Computed values

| crystal | symmetry | case | theory | average DOS within approximately ±0.2 eV of the Fermi level [states/eV per atom] | strain-induced change in total energy [meV per atom] | uniaxial stress σ (positive in tension) [GPa] |
|---|---|---|---|---|---|---|
| A15 Nb3Sn | Pm-3n | -0.8% uniaxial strain along [001] | r2SCAN | 1.303 | -0.759 | -0.245 |